Ca4CeN4 [C2/m], calculated at 300 K; DFT-r2SCAN; frequency below which heat is carried in 100 nm grains (50%) 89 cm-1; frequency below which heat is carried in 100 nm grains (90%) 242 cm-1
FeZr3F15 [R-3c], calculated at 600 K; r2SCAN+U; frequency below which heat is carried in 100 nm grains (50%) 74 cm-1; frequency below which heat is carried in 100 nm grains (90%) 241 cm-1
RbHoSe2 [R-3m], at 600 K; r2SCAN+rVV10; frequency below which heat is carried in 100 nm grains (50%) 56 cm-1; frequency below which heat is carried in 100 nm grains (90%) 110 cm-1
nickel cyanamide (NiCN2) [P63/mmc], calculated at 300 K; DFT-r2SCAN; frequency below which heat is carried in 100 nm grains (50%) 135 cm-1; frequency below which heat is carried in 100 nm grains (90%) 250 cm-1